{"compound": "CuNi(SO₄)₂", "space_group": "P2₁/c, No. 14", "method": "r2SCAN+U", "single-crystal elastic constant C44 [GPa]": 53.3, "single-crystal elastic constant C55 [GPa]": 52.0, "single-crystal elastic constant C66 [GPa]": 52.2, "single-crystal elastic constant C15 [GPa]": -20.8, "single-crystal elastic constant C25 [GPa]": -4.8, "single-crystal elastic constant C35 [GPa]": -22.6}
{"compound": "YPd5As", "space_group": "P4/mmm", "method": "r²SCAN", "single-crystal elastic constant C11 [GPa]": 200, "single-crystal elastic constant C12 [GPa]": 130, "single-crystal elastic constant C13 [GPa]": 108, "single-crystal elastic constant C33 [GPa]": 217, "single-crystal elastic constant C44 [GPa]": 48.9, "single-crystal elastic constant C66 [GPa]": 61.5}
{"compound": "Ti-Pt-In-Bi compound Ti₂Pt₂InBi", "space_group": "I4̄2d, No. 122", "method": "r²SCAN", "single-crystal elastic constant C11 [GPa]": 193, "single-crystal elastic constant C12 [GPa]": 108, "single-crystal elastic constant C13 [GPa]": 106, "single-crystal elastic constant C33 [GPa]": 189, "single-crystal elastic constant C44 [GPa]": 54.9, "single-crystal elastic constant C66 [GPa]": 54.8}
{"compound": "lanthanum erbium sulfide (LaEr₃S₆)", "space_group": "P2₁/m, No. 11", "method": "r²SCAN", "single-crystal elastic constant C11 [GPa]": 130, "single-crystal elastic constant C12 [GPa]": 39.9, "single-crystal elastic constant C13 [GPa]": 56.4, "single-crystal elastic constant C22 [GPa]": 137, "single-crystal elastic constant C23 [GPa]": 54.6, "single-crystal elastic constant C33 [GPa]": 141}
{"compound": "Pt-Cu-Au compound PtCu₄Au₅", "space_group": "P4/mmm, No. 123", "method": "r²SCAN", "single-crystal elastic constant C11 [GPa]": 191, "single-crystal elastic constant C12 [GPa]": 151, "single-crystal elastic constant C13 [GPa]": 162, "single-crystal elastic constant C33 [GPa]": 176, "single-crystal elastic constant C44 [GPa]": 69.1, "single-crystal elastic constant C66 [GPa]": 43.8}
{"compound": "titanium tin oxide (TiSnO₄)", "space_group": "Cm, No. 8", "method": "r²SCAN", "single-crystal elastic constant C44 [GPa]": 82.5, "single-crystal elastic constant C55 [GPa]": 129, "single-crystal elastic constant C66 [GPa]": 76.0, "single-crystal elastic constant C15 [GPa]": 28.5, "single-crystal elastic constant C25 [GPa]": 67.9, "single-crystal elastic constant C35 [GPa]": 28.3}
{"compound": "barium yttrium copper sulfide (BaYCuS₃)", "space_group": "P2₁/m, No. 11", "method": "r²SCAN", "single-crystal elastic constant C44 [GPa]": 30.1, "single-crystal elastic constant C55 [GPa]": 28.4, "single-crystal elastic constant C66 [GPa]": 41.5, "single-crystal elastic constant C15 [GPa]": -4.2, "single-crystal elastic constant C25 [GPa]": -2.2, "single-crystal elastic constant C35 [GPa]": 2.2}
{"compound": "Y2Rh5Ga2Sb", "space_group": "P4/mbm", "method": "r²SCAN", "single-crystal elastic constant C11 [GPa]": 220, "single-crystal elastic constant C12 [GPa]": 116, "single-crystal elastic constant C13 [GPa]": 119, "single-crystal elastic constant C33 [GPa]": 247, "single-crystal elastic constant C44 [GPa]": 58.2, "single-crystal elastic constant C66 [GPa]": 79.2}
{"compound": "Ag₂B₂SeS₃", "space_group": "C2, No. 5", "method": "r²SCAN", "single-crystal elastic constant C44 [GPa]": 25.9, "single-crystal elastic constant C55 [GPa]": 25.9, "single-crystal elastic constant C66 [GPa]": 32.0, "single-crystal elastic constant C15 [GPa]": -10.6, "single-crystal elastic constant C25 [GPa]": 2.2, "single-crystal elastic constant C35 [GPa]": -3.4}
{"compound": "quadruple perovskite TmCu₃Mn₄O₁₂", "space_group": "Im3̄, No. 204", "method": "r2SCAN+U", "single-crystal elastic constant C11 [GPa]": 361, "single-crystal elastic constant C12 [GPa]": 155, "single-crystal elastic constant C44 [GPa]": 112}
{"compound": "mullite-type Bi₂Fe₂Al₂O₉", "method": "r2SCAN+U", "single-crystal elastic constant C44 [GPa]": 67.7, "single-crystal elastic constant C55 [GPa]": 50.4, "single-crystal elastic constant C66 [GPa]": 84.2}
{"compound": "Ba₆Bi₂SbP", "space_group": "P2₁/c, No. 14", "method": "r2SCAN+rVV10", "single-crystal elastic constant C44 [GPa]": 11.8, "single-crystal elastic constant C55 [GPa]": 7.5, "single-crystal elastic constant C66 [GPa]": 13.5, "single-crystal elastic constant C15 [GPa]": -0.4, "single-crystal elastic constant C25 [GPa]": -1.5, "single-crystal elastic constant C35 [GPa]": 1.6}
{"compound": "bismuth indium sulfide (BiInS₂)", "space_group": "C2/m, No. 12", "method": "r2SCAN+rVV10", "single-crystal elastic constant C46 [GPa]": -3.8}
{"compound": "yttrium platinum aluminum silicide (Y₂PtAl₆Si₄)", "space_group": "R3̄m, No. 166", "method": "r²SCAN", "single-crystal elastic constant C11 [GPa]": 172, "single-crystal elastic constant C12 [GPa]": 62.7, "single-crystal elastic constant C13 [GPa]": 50.6, "single-crystal elastic constant C33 [GPa]": 159, "single-crystal elastic constant C44 [GPa]": 56.0, "single-crystal elastic constant C14 [GPa]": 12.3}
{"compound": "elemental sulfur", "space_group": "C2, No. 5", "method": "r2SCAN+rVV10", "single-crystal elastic constant C11 [GPa]": 24.3, "single-crystal elastic constant C12 [GPa]": 4.7, "single-crystal elastic constant C13 [GPa]": 13.5, "single-crystal elastic constant C22 [GPa]": 18.3, "single-crystal elastic constant C23 [GPa]": 8.2, "single-crystal elastic constant C33 [GPa]": 61.8}
{"compound": "lutetium hafnate", "space_group": "C2/m, No. 12", "method": "r²SCAN", "single-crystal elastic constant C11 [GPa]": 295, "single-crystal elastic constant C12 [GPa]": 105, "single-crystal elastic constant C13 [GPa]": 103, "single-crystal elastic constant C22 [GPa]": 133, "single-crystal elastic constant C23 [GPa]": 80.9, "single-crystal elastic constant C33 [GPa]": 182}
{"compound": "platinum silver antimonide (Pt₆AgSb)", "space_group": "Fm3̄m, No. 225", "method": "r²SCAN", "single-crystal elastic constant C11 [GPa]": 271, "single-crystal elastic constant C12 [GPa]": 193, "single-crystal elastic constant C44 [GPa]": 64.9}
{"compound": "cesium lithium iodide (Cs₂Li₃I₅)", "space_group": "C2/m, No. 12", "method": "r2SCAN+rVV10", "single-crystal elastic constant C46 [GPa]": 0.3}
{"compound": "ScCo3P2", "space_group": "C2/m", "method": "r²SCAN", "single-crystal elastic constant C11 [GPa]": 387, "single-crystal elastic constant C12 [GPa]": 127, "single-crystal elastic constant C13 [GPa]": 144, "single-crystal elastic constant C22 [GPa]": 349, "single-crystal elastic constant C23 [GPa]": 141, "single-crystal elastic constant C33 [GPa]": 307}
{"compound": "chromium cobalt phosphide (CrCoP₂)", "space_group": "Pmn2₁, No. 31", "method": "r²SCAN", "single-crystal elastic constant C11 [GPa]": 229, "single-crystal elastic constant C12 [GPa]": 75.4, "single-crystal elastic constant C13 [GPa]": 100, "single-crystal elastic constant C22 [GPa]": 331, "single-crystal elastic constant C23 [GPa]": 92.5, "single-crystal elastic constant C33 [GPa]": 294}
{"compound": "C₆H₄N₃NaO₃S", "space_group": "P2₁/c, No. 14", "method": "r2SCAN+rVV10", "single-crystal elastic constant C44 [GPa]": 10.9, "single-crystal elastic constant C55 [GPa]": 7.0, "single-crystal elastic constant C66 [GPa]": 4.3, "single-crystal elastic constant C15 [GPa]": 9.3, "single-crystal elastic constant C25 [GPa]": -1.1, "single-crystal elastic constant C35 [GPa]": 2.4}
{"compound": "KAu(SO₄)₂", "space_group": "C2/c, No. 15", "method": "r²SCAN", "single-crystal elastic constant C44 [GPa]": 9.0, "single-crystal elastic constant C55 [GPa]": 26.9, "single-crystal elastic constant C66 [GPa]": 6.9, "single-crystal elastic constant C15 [GPa]": -11.5, "single-crystal elastic constant C25 [GPa]": -2.4, "single-crystal elastic constant C35 [GPa]": 0.5}
{"compound": "C4H10Hg2O6P2", "space_group": "P21/c", "method": "r2SCAN+rVV10", "single-crystal elastic constant C44 [GPa]": 13.9, "single-crystal elastic constant C55 [GPa]": 28.4, "single-crystal elastic constant C66 [GPa]": 3.4, "single-crystal elastic constant C15 [GPa]": 12.4, "single-crystal elastic constant C25 [GPa]": 20.4, "single-crystal elastic constant C35 [GPa]": 17.9}
{"compound": "tantalum vanadium germanide (TaVGe)", "space_group": "P4/nmm, No. 129", "method": "r²SCAN", "remark": "elastically unstable", "single-crystal elastic constant C11 [GPa]": 219, "single-crystal elastic constant C12 [GPa]": 235, "single-crystal elastic constant C13 [GPa]": 122, "single-crystal elastic constant C33 [GPa]": 363, "single-crystal elastic constant C44 [GPa]": 89.2, "single-crystal elastic constant C66 [GPa]": 195}